First-principles data

Calculations on the (101) surface of orthorhombic InSbS₃ in Pnma, orthorhombic (Sb termination above S and S) with r²SCAN+rVV10 yield a depth of empty surface states below the conduction band minimum of 0.93 eV and an isotropic surface stress f (tensile positive) of 0.4 N/m.
Calculations on the (010) surface of BiZrO4 in P-1 (ending in half a plane of O over half a plane of O and Bi) with r2SCAN yield a depth of empty surface states below the conduction band minimum of 0.22 eV and an isotropic surface stress f (tensile positive) of 1.0 N/m.
Calculations on the (001) surface of orthorhombic Sr₂Ga₂S₅ in Pbca, orthorhombic (half a layer of Sr termination above half a layer of Sr and S) with r2SCAN yield a depth of empty surface states below the conduction band minimum of 0.19 eV and an isotropic surface stress f (tensile positive) of 0.0 N/m.
Calculations on the (001) surface of monoclinic MgP₄ in P2₁/c, monoclinic (half a layer of Mg termination above P) with r2SCAN yield a depth of empty surface states below the conduction band minimum of 0.44 eV and an isotropic surface stress f (tensile positive) of -0.1 N/m.
With r2SCAN, we obtain for the (010) surface of orthorhombic Ag₂O₃ in Fdd2, orthorhombic (O termination above Ag) a depth of empty surface states below the conduction band minimum of 0.27 eV and an isotropic surface stress f (tensile positive) of 1.2 N/m.